Simulation summary

Calculations on ErPtGe₂ [Immm, no. 71] with DFT (r2SCAN) yield a Re εr at 633 nm wavelength of 6.6 and an imaginary part of the dielectric function at 633 nm of 20.

With DFT (r2SCAN), we obtain for La₃Ru₂In₃ [C2/m, no. 12] a Re εr at 633 nm wavelength of 0.61 and an imaginary part of the dielectric function at 633 nm of 21.

Calculations on MgIn₃Ga₃ [R3̄, no. 148] with DFT (r2SCAN) yield a Re εr at 633 nm wavelength of -46 and an imaginary part of the dielectric function at 633 nm of 20.

Calculations on Sr₃Au₁₁ [Immm, no. 71] with DFT (r2SCAN) yield a Re εr at 633 nm wavelength of -10 and an imaginary part of the dielectric function at 633 nm of 9.6.

Calculations on Ag₅Ga₄Sn [C2/m, no. 12] with DFT (r2SCAN) yield a Re εr at 633 nm wavelength of -32 and an imaginary part of the dielectric function at 633 nm of 19.

Calculations on LaCu₃Si₂ [C2/m, no. 12] with DFT (r2SCAN) yield a Re εr at 633 nm wavelength of 1.6 and an imaginary part of the dielectric function at 633 nm of 17.

Calculations on SrPt2Al5 [Immm] with DFT (r2SCAN) yield a Re εr at 633 nm wavelength of -3.6 and an imaginary part of the dielectric function at 633 nm of 15.

Calculations on BaPb₃ [R3̄m, no. 166] with DFT (r2SCAN) yield a Re εr at 633 nm wavelength of -8.5 and an imaginary part of the dielectric function at 633 nm of 19.

Calculations on Cu₆GaSi [P6̄m2, no. 187] with DFT (r2SCAN) yield a Re εr at 633 nm wavelength of -6.7 and an imaginary part of the dielectric function at 633 nm of 4.8.

Calculations on Pd₃Au₂Ge [Cmmm, no. 65] with DFT (r2SCAN) yield a Re εr at 633 nm wavelength of -6.5 and an imaginary part of the dielectric function at 633 nm of 16.

With DFT (r2SCAN), we obtain for LiSmSn [P6₃mc, no. 186] a Re εr at 633 nm wavelength of 1.6 and an imaginary part of the dielectric function at 633 nm of 20.

With DFT (r2SCAN), we obtain for CaScTiIr₂ [I4̄m2, no. 119] a Re εr at 633 nm wavelength of 4.6 and an imaginary part of the dielectric function at 633 nm of 17.

Calculations on Co₂NiPd [P4/nmm, no. 129] with DFT (r2SCAN) yield a Re εr at 633 nm wavelength of -14 and an imaginary part of the dielectric function at 633 nm of 23.

With r2SCAN+rVV10, we obtain for Sr₂RhPd₃Bi₄ [P4̄m2, no. 115] a Re εr at 633 nm wavelength of -4.9 and an imaginary part of the dielectric function at 633 nm of 8.4.

Calculations on Ca₅Pt₂Sb [I4/mcm, no. 140] with DFT (r2SCAN) yield a Re εr at 633 nm wavelength of 3.2 and an imaginary part of the dielectric function at 633 nm of 9.2.

Calculations on Y5Ni2Ge [I4/mcm] with DFT (r2SCAN) yield a Re εr at 633 nm wavelength of -3.1 and an imaginary part of the dielectric function at 633 nm of 18.